| Compound | Symmetry | System | Theory | Remark | Result |
|---|---|---|---|---|---|
| (010)-oriented Ru3CuAl8 surface | Immm | 12.5 Å slab | r²SCAN+SOC | doubtful: it includes the strain energy of another functional's geometry | surface energy per unit area 1.68 J m-2 |
| Ga2Se2Te | I4_1md | -1.5% (110) biaxial strain | HSE06 | - | calculated band gap 2.57 eV |